Computed values

monoclinic Tl2Cu2USe4 (space group C2/m) by r2SCAN+rVV10 -> n(Tl 6s) per atom summed over filled states 1.9, VBM-referenced center of mass of the occupied Tl 6s partial DOS -5.45 eV, n(Tl 6p) per atom summed over filled states 0.9, n(Cu 3d) per atom summed over filled states 9.7, VBM-referenced center of mass of the occupied Cu 3d partial DOS -2.56 eV, n(U 6d) per atom summed over filled states 2.5
tetragonal BaCaMo2O8 (space group I-4m2) by r2SCAN meta-GGA -> n(Ba 5p) per atom summed over filled states 5.9, VBM-referenced center of mass of the occupied Ba 5p partial DOS -8.99 eV, n(Mo 4d) per atom summed over filled states 3.4, VBM-referenced center of mass of the occupied Mo 4d partial DOS -3.21 eV, n(O 2p) per atom summed over filled states 4.9, VBM-referenced center of mass of the occupied O 2p partial DOS -1.51 eV
monoclinic Mg7In3 (space group C2/m) by r2SCAN meta-GGA -> n(In 5s) per atom summed over filled states 1.6, band center ε_5s − EF of occupied In states -5.56 eV, n(In 5p) per atom summed over filled states 3.3, band center ε_5p − EF of occupied In states -2.63 eV
tetragonal CrVMoO6 (space group P42nm) by r2SCAN+U -> n(O 2p) per atom summed over filled states 4.9, VBM-referenced center of mass of the occupied O 2p partial DOS -3.73 eV
tetragonal BaMn2(PO4)2 (space group I41/acd) by r2SCAN+U -> n(Ba 5p) per atom summed over filled states 5.9, VBM-referenced center of mass of the occupied Ba 5p partial DOS -11.22 eV, n(Mn 3d) per atom summed over filled states 5.2, VBM-referenced center of mass of the occupied Mn 3d partial DOS -2.28 eV, n(P 3p) per atom summed over filled states 1.0, VBM-referenced center of mass of the occupied P 3p partial DOS -6.02 eV
orthorhombic CuAu6Al2 (space group Fmmm) by r2SCAN meta-GGA -> n(Cu 3d) per atom summed over filled states 9.8, band center ε_3d − EF of occupied Cu states -2.82 eV, n(Au 5d) per atom summed over filled states 9.7, band center ε_5d − EF of occupied Au states -5.12 eV, n(Al 3p) per atom summed over filled states 2.5, band center ε_3p − EF of occupied Al states -4.84 eV
tetragonal Nb3Ru (space group P4/mmm) by r2SCAN meta-GGA -> n(Nb 4d) per atom summed over filled states 4.2, band center ε_4d − EF of occupied Nb states -2.26 eV, n(Ru 4d) per atom summed over filled states 7.2, band center ε_4d − EF of occupied Ru states -2.93 eV
tetragonal Pr2Fe2O3Se2 (space group I4/mmm) by r2SCAN meta-GGA -> n(Se 4p) per atom summed over filled states 4.9, VBM-referenced center of mass of the occupied Se 4p partial DOS -3.14 eV
tetragonal Co2NiInN (space group P4/mmm) by r2SCAN meta-GGA -> n(In 5p) per atom summed over filled states 2.4, band center ε_5p − EF of occupied In states -4.06 eV, n(N 2p) per atom summed over filled states 4.3, band center ε_2p − EF of occupied N states -6.78 eV
trigonal MgIr2O6 (space group P321) by r2SCAN meta-GGA -> n(Ir 5d) per atom summed over filled states 6.4, band center ε_5d − EF of occupied Ir states -4.32 eV, n(O 2p) per atom summed over filled states 4.9, band center ε_2p − EF of occupied O states -4.38 eV
rhombohedral Bi2InSe4 (space group R-3m) by r2SCAN+rVV10 -> n(Se 4p) per atom summed over filled states 4.5, band center ε_4p − EF of occupied Se states -3.43 eV
monoclinic TiMn2P12 (space group C2/c) by r2SCAN meta-GGA -> n(Ti 3d) per atom summed over filled states 2.9, band center ε_3d − EF of occupied Ti states -2.10 eV, n(Mn 3d) per atom summed over filled states 6.1, band center ε_3d − EF of occupied Mn states -1.93 eV, n(P 3p) per atom summed over filled states 3.4, band center ε_3p − EF of occupied P states -4.68 eV
orthorhombic C8H6CdCl2N4 (space group Cmcm) by r2SCAN+rVV10 -> n(H 1s) per atom summed over filled states 0.7, VBM-referenced center of mass of the occupied H 1s partial DOS -6.07 eV, n(Cl 3p) per atom summed over filled states 5.7, VBM-referenced center of mass of the occupied Cl 3p partial DOS -1.26 eV
CoInPaS3 (space group Cmcm) by r2SCAN meta-GGA -> n(Co 3d) per atom summed over filled states 7.7, band center ε_3d − EF of occupied Co states -2.39 eV, n(In 5s) per atom summed over filled states 1.9, band center ε_5s − EF of occupied In states -3.77 eV, n(In 5p) per atom summed over filled states 0.9, n(Pa 6d) per atom summed over filled states 2.9
K2Cu2IrO6 (space group R-3m) by r2SCAN+U -> n(K 3p) per atom summed over filled states 6.0, band center ε_3p − EF of occupied K states -12.73 eV, n(Cu 3d) per atom summed over filled states 9.4, band center ε_3d − EF of occupied Cu states -3.23 eV, n(Ir 5d) per atom summed over filled states 6.0, band center ε_5d − EF of occupied Ir states -5.24 eV
rhombohedral Ti2Rh3In2 (space group R-3m) by r2SCAN meta-GGA -> n(In 5p) per atom summed over filled states 2.2, band center ε_5p − EF of occupied In states -3.30 eV
LiTaO2 (space group P63/mmc) by r2SCAN meta-GGA -> n(Ta 5d) per atom summed over filled states 3.2, VBM-referenced center of mass of the occupied Ta 5d partial DOS -4.04 eV, n(O 2p) per atom summed over filled states 5.0, VBM-referenced center of mass of the occupied O 2p partial DOS -6.05 eV
tetragonal MgPd5Sb (space group P4/mmm) by r2SCAN meta-GGA -> n(Pd 4d) per atom summed over filled states 9.4, band center ε_4d − EF of occupied Pd states -2.63 eV, n(Sb 5s) per atom summed over filled states 1.5, band center ε_5s − EF of occupied Sb states -10.13 eV, n(Sb 5p) per atom summed over filled states 3.2, band center ε_5p − EF of occupied Sb states -4.04 eV
CsRbAlF6 (space group P3m1) by r2SCAN meta-GGA -> n(F 2p) per atom summed over filled states 5.7, band center ε_2p − EF of occupied F states -1.45 eV
hexagonal Sr3Ta6Si4O26 (space group P-62m) by r2SCAN meta-GGA -> n(Ta 5d) per atom summed over filled states 2.3, VBM-referenced center of mass of the occupied Ta 5d partial DOS -3.69 eV, n(Si 3p) per atom summed over filled states 0.9, VBM-referenced center of mass of the occupied Si 3p partial DOS -4.42 eV, n(O 2p) per atom summed over filled states 5.0, VBM-referenced center of mass of the occupied O 2p partial DOS -2.44 eV
tetragonal ScRh2IrB (space group P4/mmm) by r2SCAN meta-GGA -> n(Sc 3d) per atom summed over filled states 1.7, band center ε_3d − EF of occupied Sc states -2.63 eV, n(Rh 4d) per atom summed over filled states 8.3, band center ε_4d − EF of occupied Rh states -2.90 eV, n(Ir 5d) per atom summed over filled states 8.0, band center ε_5d − EF of occupied Ir states -3.15 eV
hexagonal Zr6GeP2 (space group P-62m) by r2SCAN meta-GGA -> n(Zr 4d) per atom summed over filled states 3.2, band center ε_4d − EF of occupied Zr states -2.08 eV, n(Ge 4s) per atom summed over filled states 1.3, band center ε_4s − EF of occupied Ge states -9.41 eV, n(Ge 4p) per atom summed over filled states 3.0, band center ε_4p − EF of occupied Ge states -3.23 eV
monoclinic Ba5SrPt3 (space group P2/m) by r2SCAN meta-GGA -> n(Ba 5p) per atom summed over filled states 6.0, band center ε_5p − EF of occupied Ba states -14.08 eV, n(Pt 5d) per atom summed over filled states 9.6, band center ε_5d − EF of occupied Pt states -2.83 eV
tetragonal BaMgGa2Al (space group I-4m2) by r2SCAN meta-GGA -> n(Ba 5p) per atom summed over filled states 5.9, band center ε_5p − EF of occupied Ba states -13.47 eV, n(Ga 4s) per atom summed over filled states 1.3, band center ε_4s − EF of occupied Ga states -6.31 eV, n(Ga 4p) per atom summed over filled states 2.8, band center ε_4p − EF of occupied Ga states -2.14 eV
tetragonal Fe2PtAu (space group P4/mmm) by r2SCAN meta-GGA -> n(Fe 3d) per atom summed over filled states 6.6, band center ε_3d − EF of occupied Fe states -3.12 eV, n(Pt 5d) per atom summed over filled states 9.0, band center ε_5d − EF of occupied Pt states -3.85 eV, n(Au 5d) per atom summed over filled states 9.7, band center ε_5d − EF of occupied Au states -5.23 eV
cubic V6MnGe (space group Pm-3) by r2SCAN meta-GGA -> n(V 3d) per atom summed over filled states 4.0, band center ε_3d − EF of occupied V states -1.74 eV, n(Mn 3d) per atom summed over filled states 5.8, band center ε_3d − EF of occupied Mn states -2.40 eV, n(Ge 4s) per atom summed over filled states 1.4, band center ε_4s − EF of occupied Ge states -9.90 eV
trigonal NaTlPuCl6 (space group P-31c) by r2SCAN+U -> n(Tl 6s) per atom summed over filled states 2.0, VBM-referenced center of mass of the occupied Tl 6s partial DOS -2.69 eV, n(Tl 6p) per atom summed over filled states 0.6, n(Pu 6d) per atom summed over filled states 2.2, n(Pu 5f) per atom summed over filled states 4.8, VBM-referenced center of mass of the occupied Pu 5f partial DOS -1.82 eV
W3Mo13 (space group Amm2) by r2SCAN meta-GGA -> n(W 5d) per atom summed over filled states 4.8, band center ε_5d − EF of occupied W states -3.10 eV, n(Mo 4d) per atom summed over filled states 5.2, band center ε_4d − EF of occupied Mo states -3.00 eV
trigonal Ba3YIr2O9 (space group P-3m1) by r2SCAN meta-GGA -> n(Ba 5p) per atom summed over filled states 5.9, band center ε_5p − EF of occupied Ba states -12.23 eV, n(Y 4d) per atom summed over filled states 1.3, band center ε_4d − EF of occupied Y states -4.09 eV, n(Ir 5d) per atom summed over filled states 6.5, band center ε_5d − EF of occupied Ir states -4.34 eV
Cs3MgSn2Cl9 (space group P-3m1) by r2SCAN+rVV10 -> n(Cs 5p) per atom summed over filled states 6.0, VBM-referenced center of mass of the occupied Cs 5p partial DOS -7.78 eV, n(Sn 5s) per atom summed over filled states 1.9, VBM-referenced center of mass of the occupied Sn 5s partial DOS -4.80 eV, n(Sn 5p) per atom summed over filled states 1.4, n(Cl 3p) per atom summed over filled states 5.6
cubic MnRh2O4 (space group Fd-3m) by r2SCAN+U -> n(Mn 3d) per atom summed over filled states 5.2, VBM-referenced center of mass of the occupied Mn 3d partial DOS -3.21 eV, n(Rh 4d) per atom summed over filled states 7.3, VBM-referenced center of mass of the occupied Rh 4d partial DOS -2.25 eV, n(O 2p) per atom summed over filled states 5.0, VBM-referenced center of mass of the occupied O 2p partial DOS -4.82 eV
monoclinic Cs2K2IrO6 (space group C2/m) by r2SCAN meta-GGA -> n(Cs 5p) per atom summed over filled states 5.9, VBM-referenced center of mass of the occupied Cs 5p partial DOS -8.25 eV, n(K 3p) per atom summed over filled states 5.9, VBM-referenced center of mass of the occupied K 3p partial DOS -12.77 eV, n(Ir 5d) per atom summed over filled states 5.7, VBM-referenced center of mass of the occupied Ir 5d partial DOS -6.17 eV